Computed values

Formula	Space group	System	Theory	Remark	Result	measured
Y3Rh2Si3	Cmcm, #63	dilute-limit P incorporation	r2SCAN meta-GGA	it replaces Si	heat of solution at saturation 0.70 eV; change of volume -3.1 Å³ per solute atom	-
AuSnIrS3	Cmcm, #63	-	r2SCAN meta-GGA	-	density 8.12 g/cm³	-
VCrCo2	P4/mmm, #123	-	r2SCAN meta-GGA	-	mean interband ε2 from 800 to 2500 nm 30	-
CuHg2GaTe4	I-42m, #121	-	HSE06 hybrid DFT	-	calculated least direct gap 0.59 eV	-
RbMo3Te3	P63/m	-	r²SCAN+rVV10	-	calculated band gap 0.00 eV	-
RhAs	Pnma	-	r2SCAN meta-GGA	-	density 9.47 g/cm³; energy above competing phases 23 meV/atom; cohesive energy 4.67 eV/atom; states at Fermi level 0.43 per eV per atom	density = 9.72 g/cm³ (cherepanovite)
HfTa2VC3	R3m	-	DFT (PBEsol)	-	volume 11.9 Å³ per atom	-
cubic YNiSb(110)/cubic ZnTe(110)	-	-	r²SCAN+rVV10	-	work of separation 1.58 J/m²; shortest distance across 2.64 Å; interface dipole -0.284 eV	-
infinite-layer SrCuO2	P4/mmm, #123	-1.2% biaxial strain in the (100) plane	LAK	-	density of states within about 0.2 eV of the Fermi level 0.174 states/eV per atom; mean Fermi velocity 6.861 10⁵ m/s	-
AgGaSn2	P4/mmm, #123	-	r2SCAN meta-GGA	-	states at the Fermi level 0.36 per eV per atom	-
SrCaZn4Bi4	C2/m, #12	-	r2SCAN meta-GGA	-	volume 28.3 Å³ per atom	-
K4As2O5	Cm, #8	-	r2SCAN meta-GGA	-	mean Bader charge (K) 0.85 e; mean Bader charge (As) 1.61 e; mean Bader charge (O) -1.32 e	-
Ge(SeO3)2	Pa-3, #205	-	r²SCAN shifted to the HSE06 gap	-	refractive index at long wavelengths 1.87; electronic permittivity 3.48; refractive index at 589 nm 1.90; Abbe number 42; onset of direct absorption at 1 per μm 5.42 eV; calculated onset above band gap 0.32 eV	-
RaSe2	C2/c	-	r²SCAN+rVV10	-	energy above hull 14 meV/atom; cohesive energy 3.91 eV/atom; density 5.99 g/cm³; formation energy with spin-orbit coupling -1.546 eV/atom	-
Zr3Pd2Al4	C2/m	-	r2SCAN meta-GGA	-	states at the Fermi level per eV per atom of its element (Zr 4d) 1.20; states at the Fermi level per eV per atom of its element (Pd 4d) 0.37; states at the Fermi level per eV per atom of its element (Al 3p) 0.30	-
C12H16K2MgN12O16	C2/m, #12	-	r²SCAN+rVV10	-	electron mass (at 9° from [10−1]) 1.4 m_e; electron mass (at 24° from [101]) 7.5 m_e; electron mass (along b) 27 m_e	-